DFT results

With r2SCAN, we obtain for VNi14Cu (space group P4/mmm) an energy above hull of 37 meV/atom, a cohesive energy of 4.63 eV/atom, a states at Fermi level of 1.16 per eV per atom, an unenhanced Sommerfeld coefficient of 43.7 mJ/(mol K²) and a density of 9.11 g/cm³. Calculations on Ni3CuO (space group Pm-3m) with r2SCAN yield an energy above hull of 313 meV/atom, a cohesive energy of 4.29 eV/atom, a states at Fermi level of 0.52 per eV per atom, an unenhanced Sommerfeld coefficient of 6.15 mJ/(mol K²) and a density of 8.09 g/cm³. With r2SCAN, we obtain for Zn2Ga3Al (space group P21/m) an energy above hull of 70 meV/atom, a cohesive energy of 2.44 eV/atom, a states at Fermi level of 0.22 per eV per atom, an unenhanced Sommerfeld coefficient of 3.12 mJ/(mol K²) and a density of 5.63 g/cm³. With r2SCAN, we obtain for Fe5Co3 (space group C2) an energy above hull of 28 meV/atom, a cohesive energy of 4.84 eV/atom, a states at Fermi level of 0.34 per eV per atom, an unenhanced Sommerfeld coefficient of 6.48 mJ/(mol K²) and a density of 8.27 g/cm³. With r2SCAN, we obtain for Mn2Co (space group Imma) an energy above hull of 120 meV/atom, a cohesive energy of 3.83 eV/atom, a states at Fermi level of 0.49 per eV per atom, an unenhanced Sommerfeld coefficient of 3.45 mJ/(mol K²) and a density of 7.43 g/cm³. Calculations on BaCu3 (space group R-3m) with r2SCAN yield an energy above hull of 0.0 meV/atom, a cohesive energy of 3.46 eV/atom, a states at Fermi level of 0.41 per eV per atom, an unenhanced Sommerfeld coefficient of 3.84 mJ/(mol K²) and a density of 6.38 g/cm³. With r2SCAN, we obtain for MgMoFe4 (space group F-43m) an energy above hull of 178 meV/atom, a cohesive energy of 4.16 eV/atom, a states at Fermi level of 0.56 per eV per atom, an unenhanced Sommerfeld coefficient of 7.98 mJ/(mol K²) and a density of 7.17 g/cm³. With r2SCAN, we obtain for Ag4ZnGa (space group Pmm2) an energy above hull of 34 meV/atom, a cohesive energy of 2.63 eV/atom, a states at Fermi level of 0.21 per eV per atom, an unenhanced Sommerfeld coefficient of 2.94 mJ/(mol K²) and a density of 9.43 g/cm³. Calculations on Cu2Co3PdSe8 (space group R3m) with r2SCAN yield an energy above hull of 57 meV/atom, a cohesive energy of 3.60 eV/atom, a states at Fermi level of 0.52 per eV per atom, an unenhanced Sommerfeld coefficient of 17.1 mJ/(mol K²) and a density of 6.74 g/cm³. Calculations on CaAu3Sb2 (space group Immm) with r2SCAN yield an energy above hull of 75 meV/atom, a cohesive energy of 3.31 eV/atom, a states at Fermi level of 0.28 per eV per atom, an unenhanced Sommerfeld coefficient of 3.90 mJ/(mol K²), a density of 10.52 g/cm³ and a formation energy with spin-orbit coupling of -0.397 eV/atom. With r2SCAN, we obtain for Y2Pt4AuGa3 (space group P-4m2) an energy above hull of 63 meV/atom, a cohesive energy of 5.25 eV/atom, a states at Fermi level of 0.39 per eV per atom, an unenhanced Sommerfeld coefficient of 9.1 mJ/(mol K²), a density of 12.16 g/cm³ and a formation energy with spin-orbit coupling of -0.941 eV/atom. Calculations on YSc2Mg (space group I4/mmm) with r2SCAN yield an energy above hull of 58 meV/atom, a cohesive energy of 3.47 eV/atom, a states at Fermi level of 0.79 per eV per atom, an unenhanced Sommerfeld coefficient of 7.48 mJ/(mol K²) and a density of 3.19 g/cm³. Calculations on Ta2Nb2Mn (space group I4/mmm) with r2SCAN yield an energy above hull of 55 meV/atom, a cohesive energy of 6.40 eV/atom, a states at Fermi level of 0.75 per eV per atom, an unenhanced Sommerfeld coefficient of 8.90 mJ/(mol K²), a density of 12.18 g/cm³ and a formation energy with spin-orbit coupling of -0.007 eV/atom. Calculations on Y3Rh4In (space group P4/mmm) with r2SCAN yield an energy above hull of 23 meV/atom, a cohesive energy of 5.38 eV/atom, a states at Fermi level of 0.41 per eV per atom, an unenhanced Sommerfeld coefficient of 7.76 mJ/(mol K²) and a density of 8.70 g/cm³. Calculations on La2CoAgIn (space group P4/mmm) with r2SCAN yield an energy above hull of 168 meV/atom, a cohesive energy of 3.78 eV/atom, a states at Fermi level of 0.82 per eV per atom, an unenhanced Sommerfeld coefficient of 9.60 mJ/(mol K²) and a density of 6.91 g/cm³. Calculations on PuBrF (space group P4/nmm) with r2SCAN+U yield an energy above hull of 0.0 meV/atom, a states at Fermi level of 0.15 per eV per atom, an unenhanced Sommerfeld coefficient of 1.05 mJ/(mol K²) and a density of 8.76 g/cm³. Calculations on Nb2IrPd (space group P4/mmm) with r2SCAN yield an energy above hull of 38 meV/atom, a cohesive energy of 6.49 eV/atom, a states at Fermi level of 0.78 per eV per atom, an unenhanced Sommerfeld coefficient of 7.36 mJ/(mol K²), a density of 12.57 g/cm³ and a formation energy with spin-orbit coupling of -0.466 eV/atom. Calculations on Sc3NiIr2Sn3 (space group P-62m) with r2SCAN yield an energy above hull of 0.0 meV/atom, a cohesive energy of 5.36 eV/atom, a states at Fermi level of 0.19 per eV per atom, an unenhanced Sommerfeld coefficient of 3.96 mJ/(mol K²), a density of 9.52 g/cm³ and a formation energy with spin-orbit coupling of -0.821 eV/atom. Calculations on Ti3Mo2Pt (space group P4/mmm) with r2SCAN yield an energy above hull of 81 meV/atom, a cohesive energy of 5.60 eV/atom, a states at Fermi level of 0.94 per eV per atom, an unenhanced Sommerfeld coefficient of 13.26 mJ/(mol K²), a density of 9.39 g/cm³ and a formation energy with spin-orbit coupling of -0.429 eV/atom. Calculations on SrCr5S8 (space group Cm) with r2SCAN yield an energy above hull of 35 meV/atom, a cohesive energy of 4.26 eV/atom, a states at Fermi level of 0.27 per eV per atom, an unenhanced Sommerfeld coefficient of 9.0 mJ/(mol K²) and a density of 3.94 g/cm³. With r2SCAN+rVV10, we obtain for Y5SbS5 (space group C2/m) an energy above hull of 83 meV/atom, a cohesive energy of 5.77 eV/atom, a states at Fermi level of 0.28 per eV per atom, an unenhanced Sommerfeld coefficient of 7.3 mJ/(mol K²), a density of 4.47 g/cm³ and a formation energy with spin-orbit coupling of -2.139 eV/atom. With r2SCAN, we obtain for Ba2Zn4InAl3 (space group P-4m2) an energy above hull of 52 meV/atom, a cohesive energy of 2.60 eV/atom, a states at Fermi level of 0.43 per eV per atom, an unenhanced Sommerfeld coefficient of 10.2 mJ/(mol K²) and a density of 5.23 g/cm³. With r2SCAN, we obtain for Zr2TiNi2Pd2As4 (space group Pm) an energy above hull of 50 meV/atom, a cohesive energy of 4.92 eV/atom, a states at Fermi level of 0.12 per eV per atom, an unenhanced Sommerfeld coefficient of 3.1 mJ/(mol K²) and a density of 7.80 g/cm³. With r2SCAN, we obtain for Mn3Ni4Ge4 (space group Immm) an energy above hull of 65 meV/atom, a cohesive energy of 4.24 eV/atom, a states at Fermi level of 0.44 per eV per atom, an unenhanced Sommerfeld coefficient of 11.6 mJ/(mol K²) and a density of 7.59 g/cm³.